Compound; Symmetry; Method; Colour CIELAB (L*); Colour CIELAB (a*); Colour CIELAB (b*); Colour CIELAB (C*)
La3Pd20Si6; Fm-3m; r2SCAN; 75; 1; 6; 6
GeS₃Se₂Y₆; C2/m; r2SCAN; 54; -3; -4; 5
Heusler GaRu₂Ta; Fm3̄m; r2SCAN; 77; -1; 0.00; 1
La4Ir2Ag5; P2/m; r2SCAN; 77; 2; 5; 5
Ga₄Mg₂Sc₃; C2/m; r2SCAN; 76; 2; 3; 4
B2 GdRh; -; r2SCAN; 71; 9; 1; 9
Rh₃Zn₂Zr₂; C2/m; r2SCAN; 75; 3; 4; 5
AgAu8Zn6; R-3; r2SCAN; 91; -1; 6; 6
Al₂MnTi; Cmcm; r2SCAN; 78; -1; 2; 2
CoFeRh; I4mm; r2SCAN; 80; 2; 2; 3
YNiIrGe2; P4/nmm; r2SCAN; 76; -3; 3; 5
Al₂Au₂Cu₅; C2/m; r2SCAN; 87; -4; 16; 16
Al₃InY₄; P4/mmm; r2SCAN; 83; -1; 1; 2
HfPd3In2; Cmmm; r2SCAN; 78; -4; 11; 11
Pd6Cu5Se; Immm; r2SCAN; 81; 0.00; 5; 5
GaGe₂Sn; I4̄2d; r2SCAN; 60; 2; -4; 4